DFT results

Task: estimate the r2SCAN meta-GGA result for WAlSi (P4/nmm).
Answer: volume of the conventional unit cell 85.74 Å³ and number of atoms in the cell 6

Task: estimate the r2SCAN meta-GGA result for ScNiPdSi3 (I4/mmm).
Answer: volume of the conventional unit cell 358.8 Å³, number of formula units Z 4 and volume per atom 14.95 Å³

Task: estimate the r2SCAN meta-GGA result for Hf₂₂N₂₃ (hafnium nitride) (P3̄m1).
Answer: volume of the conventional unit cell 540.9 Å³ and number of formula units Z 1

Q: What does r2SCAN meta-GGA give for the Zr-Ti-Nb-Al compound Zr₃₅Ti₃₆NbAl₃₆ (R3̄m)?
A: The volume of the conventional unit cell (hexagonal axes, Z = 3) is 5988 Å³ and the volume per atom is 18.48 Å³.

Q: What does PET-OMAD-S (machine-learned potential) give for ZnInSbTe (R3m)?
A: The volume of the conventional unit cell (hexagonal axes) is 378.0 Å³ and the number of formula units Z is 3.

Task: estimate the MACE-MPA-0 (machine-learned potential) result for La₂PbTiO₆ (lanthanum lead titanium oxide) (I4/m).
Answer: volume of the conventional unit cell (20 atoms) 299.7 Å³

Task: estimate the PET-OMAD-S (machine-learned potential) result for the Ta-Nb-W compound Ta₄NbW (Amm2).
Answer: volume of the conventional unit cell 207.3 Å³, number of formula units Z 2 and volume per atom 17.27 Å³

Q: What does r2SCAN meta-GGA give for the Ti-Ir compound Ti₄Ir₃ (P1̄)?
A: The volume of the conventional unit cell is 209.0 Å³, the number of formula units Z is 2 and the volume per atom is 14.93 Å³.

Q: What does r2SCAN+rVV10 give for Tm₂YbSe₄ (thulium ytterbium selenide) (Pnma)?
A: The volume of the conventional unit cell is 704.2 Å³, the number of formula units Z is 4 and the volume per atom is 25.15 Å³.

Task: estimate the r2SCAN meta-GGA result for beta-nickel monoaluminide.
Answer: volume of the conventional unit cell 23.48 Å³, number of atoms in the cell 2 and volume per atom 11.74 Å³

Q: What does HSE06 hybrid DFT give for BaYCuSe₃ (barium yttrium copper selenide) (Cmcm)?
A: The volume of the conventional unit cell (24 atoms) is 623.8 Å³.

Q: What does DFT (PBEsol) give for Ca2TlInBr5Cl (P1)?
A: The volume of the conventional unit cell is 330.2 Å³ and the number of formula units Z is 1.

Task: estimate the MACE-MPA-0 (machine-learned potential) result for SrNbO₃ (strontium niobium oxide) (R3̄m).
Answer: volume of the conventional unit cell (hexagonal axes, 15 atoms) 203.6 Å³ and volume per atom 13.57 Å³

Task: estimate the PBE+D3 result for Na₃MoO₄Cl (P4/nmm).
Answer: volume of the conventional unit cell 296.5 Å³ and number of formula units Z 2

Task: estimate the optB88-vdW result for chalcopyrite zinc germanium diarsenide.
Answer: volume of the conventional unit cell (16 atoms) 373.3 Å³

Task: estimate the B3LYP result for chalcopyrite AgAlS2 (I-42d).
Answer: volume of the conventional unit cell (Z = 4) 357.1 Å³